| Crystal | Symmetry | Method | Opposite-spin valence band edge below the VBM [eV] | Energy of the other spin channel's band edge above the conduction band minimum [eV] |
|---|---|---|---|---|
| Fe$_{11}$MgO$_{18}$ | P1, triclinic | r²SCAN+U | 0.13 | 2.07 |
| Rb2Cu3F8 | C2/m | r²SCAN+U | 0.00 | 2.34 |
| AgBa$_{4}$F$_{10}$ | R-3m, rhombohedral | DFT-r2SCAN | 0.33 | 4.67 |
| AmKGeS$_{4}$ | P2$_{1}$, monoclinic | r²SCAN+rVV10 | 0.58 | 2.12 |
| Pt(SO4)2 | P21/c | r²SCAN+rVV10 | 0.06 | 1.86 |
| Co$_{3}$La$_{2}$SrO$_{9}$ | P-1, triclinic | r²SCAN+U | 0.39 | 0.35 |
| Ba2VSe3F2 | Pnma | DFT-r2SCAN | 0.84 | 0.76 |
| MoSnF$_{6}$ | C2/m, monoclinic | r²SCAN+U | 0.62 | 1.05 |
| RbNpSnTe3 | P21/m | r²SCAN+rVV10 | 0.56 | 0.01 |
| AmBa$_{2}$SbO$_{6}$ | R-3, rhombohedral | DFT-r2SCAN | 2.50 | 1.86 |
| rhombohedral NaMn$_2$AsO$_6$ | R3 | r²SCAN+U | 1.70 | 0.67 |
| UI2Cl | Cmcm | r²SCAN+rVV10 | 2.02 | 0.72 |
| Cs2RbPuF6 | Fm-3m | r²SCAN+U | 4.37 | 0.10 |
| Ba3Cr2O8 | C2 | r²SCAN+U | 2.40 | 0.81 |
| NpO$_{6}$S | P2$_{1}$/c, monoclinic | r²SCAN+U | 0.10 | 0.53 |
| VTl$_{3}$Br$_{6}$ | P2$_{1}$/c, monoclinic | r²SCAN+U+rVV10 | 0.16 | 1.17 |
| NpInCs$_{2}$Br$_{6}$ | Pmmn, orthorhombic | r²SCAN+U | 0.56 | 0.43 |
| U$_{2}$PtS$_{4}$ | Fdd2, orthorhombic | DFT-r2SCAN | 0.56 | 0.85 |
| CrGeIrO$_{6}$ | P4$_{2}$nm, tetragonal | r²SCAN+U | 0.06 | 2.52 |
| monoclinic Ba$_2$Mn(HPO$_4$)$_2$(H$_2$PO$_4$)$_2$ | P2$_1$/c, No. 14 | r²SCAN+U | 1.31 | 0.17 |
| VCaP$_{4}$O$_{12}$ | C2/c, monoclinic | r²SCAN+U | 3.57 | 0.11 |
| VTlI$_{4}$ | P-1, triclinic | r²SCAN+U+rVV10 | 0.06 | 1.70 |
| C$_{16}$H$_{10}$CuN$_{12}$ | P-1, triclinic | r²SCAN+rVV10 | 0.03 | 1.07 |
| K$_{2}$EuWO$_{8}$P | Ibca, orthorhombic | DFT-r2SCAN | 0.36 | 3.81 |
| MnScCl6 | C2 | r²SCAN+U+rVV10 | 0.90 | 2.58 |
| VCeSbO$_{6}$ | P-31c, trigonal | r²SCAN+U | 2.14 | 0.28 |
| Ra2YbTaO6 | Fm-3m | DFT-r2SCAN | 0.32 | 2.88 |
| VB$_{2}$F$_{8}$ | C2/c, monoclinic | r²SCAN+U | 4.21 | 0.94 |
| CsPdS$_{2}$O$_{8}$ | P-1, triclinic | DFT-r2SCAN | 0.07 | 2.19 |
| U$_{3}$Cs$_{4}$Si$_{4}$O$_{17}$ | Cm, monoclinic | r²SCAN+U | 2.31 | 0.37 |
| NpKRbBr$_{6}$ | P-31c, trigonal | r²SCAN+U | 0.22 | 0.79 |
| Co$_{5}$Ba$_{6}$O$_{15}$ | P1, triclinic | r²SCAN+U | 0.07 | 0.13 |